Calculations on SiSn (Fm-3m, #225) with GFN1-xTB (tight binding) yield a cell volume V of 157.0 Å³ and a number of atoms in the cell of 8.

Calculations on BaRhH2 (P4/mmm, #123) with r2SCAN yield a cell volume V of 58.48 Å³ and a number of atoms in the cell of 4.

With PBEsol, we obtain for AgZn2InSe4 (Pm, #6) a cell volume V (Z = 1) of 198.6 Å³.

Calculations on Be2SiC2 (P42/nmc, #137) with r2SCAN yield a cell volume V (10 atoms) of 82.00 Å³.

With PBEsol, we obtain for rock-salt CsCl (Fm-3m) a cell volume V (Z = 4) of 331.4 Å³.

Calculations on Sr3OsO6 (P21/c, #14) with PBE yield a cell volume V of 299.6 Å³, a number of formula units Z of 2 and a volume per atom of 14.98 Å³.

Calculations on Ti6O (P-31c) with SevenNet-0 (machine-learned potential) yield a cell volume V of 214.3 Å³ and a number of formula units Z of 2.

With SevenNet-l3i5 (machine-learned potential), we obtain for MoSBr (F-43m, #216) a cell volume V (Z = 16) of 1030 Å³.